Simulation summary

C17H15BrOS (space group P21) by DFT-r2SCAN → r2SCAN band gap without spin-orbit coupling 2.69 eV
SrZnOSe (space group P212121) by DFT-r2SCAN → r2SCAN band gap without spin-orbit coupling 2.77 eV
Zn2WMoN4 (space group P-6m2) by DFT-r2SCAN → r2SCAN band gap without spin-orbit coupling 0.45 eV
tungsten diselenide (space group P63mc) by DFT-r2SCAN → r2SCAN band gap without spin-orbit coupling 1.21 eV; vs experiment: WSe2 (P63/mmc): band gap = 1.2 eV (indirect)
ZnAl2Se2S2 (space group Pm) by DFT-r2SCAN → r2SCAN band gap without spin-orbit coupling 2.48 eV
Sr2SnTe2S2 (space group P21/m) by DFT-r2SCAN → r2SCAN band gap without spin-orbit coupling 0.58 eV
full-Heusler Fe2TaAl (space group Fm-3m) by DFT-r2SCAN → r2SCAN band gap without spin-orbit coupling 0.73 eV
SrGeV2O8 (space group P-3) by DFT-r2SCAN → r2SCAN band gap without spin-orbit coupling 3.62 eV
Sr3ReH7 (space group P63/mmc) by DFT-r2SCAN → r2SCAN band gap without spin-orbit coupling 1.03 eV
NiS6F2 (space group C2/m) by DFT-r2SCAN → r2SCAN band gap without spin-orbit coupling 1.17 eV
Cs4Au2O (space group C2/m) by DFT-r2SCAN → r2SCAN band gap without spin-orbit coupling 0.98 eV
Sr2MgTe3 (space group Pnma) by DFT-r2SCAN → r2SCAN band gap without spin-orbit coupling 2.12 eV
YScH2Cl4 (space group P-6m2) by DFT-r2SCAN → r2SCAN band gap without spin-orbit coupling 3.42 eV
Ba2LaTaO6 (space group R-3) by DFT-r2SCAN → r2SCAN band gap without spin-orbit coupling 4.21 eV
CuC2NH2Br (space group P-1) by DFT-r2SCAN → r2SCAN band gap without spin-orbit coupling 1.03 eV
TlAsO2 (space group Cc) by DFT-r2SCAN → r2SCAN band gap without spin-orbit coupling 2.64 eV